- In2ScAlN4 (space group P3m1): PET-MAD-S 1.6 (machine-learned potential) conventional cell volume 111.8 Å³, number of atoms in the cell 8, volume per atom 13.98 Å³
- Sr2Au (space group Fm-3m): WC unit-cell volume 419.0 Å³, number of atoms in the cell 12
- WMo3N8 (space group P-6m2): optB86b-vdW unit cell volume (12 atoms) 113.9 Å³, volume per atom 9.490 Å³
- Cu3HoPb2Sr2O8 (space group P4/mmm): r2SCAN+U volume of the conventional unit cell 228.2 Å³, number of atoms in the cell 16, volume per atom 14.26 Å³
- FeMoCr (space group Cmmm): PBEsol volume of the conventional unit cell 149.7 Å³, number of atoms in the cell 12
- In2AgZr (space group P4/mmm): PET-OMat-S (machine-learned potential) cell volume V (Z = 1) 84.66 Å³
- BAl3P4 (space group Amm2): PET-OMat-S (machine-learned potential) unit cell volume (16 atoms) 295.4 Å³
- V2GeSn (space group Pmm2): HSE06 cell volume 154.7 Å³, number of formula units Z 2
- Au3CsTe2 (space group P-3m1): r2SCAN+rVV10 unit cell volume (6 atoms) 199.7 Å³, volume per atom 33.29 Å³
- Pb4SnS2Te3 (space group I4mm): r2SCAN volume of the unit cell (Z = 2) 632.9 Å³
- Cu2Ru (space group I4/mmm): r2SCAN unit-cell volume (6 atoms) 73.70 Å³
- Au2SiS2Se (space group Imm2): PET-OMAD-S (machine-learned potential) cell volume V (Z = 2) 257.8 Å³
- Al6Zn2Au (space group P-62m): LDA cell volume V 143.8 Å³, number of formula units Z 1, volume per atom 15.98 Å³
- SnAg2BaS4 (space group I222): SevenNet-0 (machine-learned potential) volume of the conventional unit cell (Z = 2) 416.9 Å³
- Ga2CuAsSe2 (space group Cmc21): r2SCAN conventional cell volume (Z = 4) 539.5 Å³
- gray As (space group R-3m): LDA volume of the unit cell (hexagonal axes, 6 atoms) 122.9 Å³, volume per atom 20.48 Å³
- InMg2Sr (space group F-43m): r2SCAN unit cell volume (Z = 4) 434.6 Å³
- Pt3Ir4Fe2 (space group C2/m): PET-OMat-S (machine-learned potential) (remark: not the ground state) unit-cell volume 253.7 Å³, number of formula units Z 2, volume per atom 14.10 Å³
- SnSb2Se2Te2 (space group R3m): vdW-DF-cx volume of the unit cell (hexagonal axes, Z = 3) 612.3 Å³
- AgIn5S8 (space group Pmma): r2SCAN unit cell volume 646.0 Å³, number of formula units Z 2
- NiBi6Br (space group Cm): r2SCAN+rVV10 conventional cell volume 1003 Å³, number of atoms in the cell 32
- AlSH (space group P-6m2): PBEsol volume of the conventional unit cell 32.93 Å³, number of formula units Z 1
- MoWSTe3 (space group Pm): rev-vdW-DF2 conventional cell volume (12 atoms) 284.6 Å³
- SbAlO3 (space group Pm-3m): r2SCAN conventional cell volume 51.68 Å³, number of atoms in the cell 5
- PbGeTi2O6 (space group P4/mmm): PBEsol conventional cell volume 116.7 Å³, number of formula units Z 1
- Mo2FeRbO8 (space group P-3m1): HSE06+D3 (remark: D3 may have made this false) conventional cell volume (Z = 1) 204.4 Å³, volume per atom 17.03 Å³
- Cd3ZnO4 (space group P-43m): PBE volume of the conventional unit cell (8 atoms) 125.7 Å³
- RuNiGaMg (space group Pmmm): r2SCAN conventional cell volume 53.30 Å³, number of atoms in the cell 4
- SnO2 (space group P3121): PET-OMAD-S (machine-learned potential) unit cell volume (9 atoms) 148.3 Å³
- CrFe5Ir2N2 (space group I4/mmm): PET-OMat-S (machine-learned potential) volume of the conventional unit cell 221.8 Å³, number of formula units Z 2
- ReScBa2O6 (space group Fm-3m): r2SCAN unit-cell volume (40 atoms) 544.0 Å³
- KRb2P (space group P63/mmc): LAK volume of the unit cell 300.7 Å³, number of atoms in the cell 8